Simulation summary

## trigonal Fe₁₂N₅ (P-31m, No. 162)
r2SCAN results
net magnetic moment μ: 1.0 μ_B/atom